Simulation summary

a (110)-oriented C12H8MnN4S2 surface in C2/c (terminated by 2 H (out of C3H2NS) over 2 C, C2H2, CNS, H, H, CH, C3NS (out of C3H2NS) and C) was studied in r2SCAN+rVV10, where its surface energy σ equals 0.16 J/m².